{"formula": "Lu3AuO6", "sg": "P-1", "case": "constrained to the Lu3CuO6 lattice", "xc": "hybrid DFT (HSE06)", "lowest zone-center optical phonon frequency (negative if imaginary) [1/cm]": 83.88}